Calculations on Au on Ti's site in amorphous TiO2 (mean over sites) with HSE06 (remark: this method failed its lab check; a learned potential made the glass; only 2 of 6 sites gave a value) yield an effective Hubbard correlation energy U of the defect in the -1 charge state of 1.76 eV.